Calculated properties

Q: What does r2SCAN+U give for iron molybdenum oxide (FeMo₂O₇) in C2/c?
A: The lesser of the donor's d share of the valence edge and the acceptor's d share of the conduction edge is 56 %.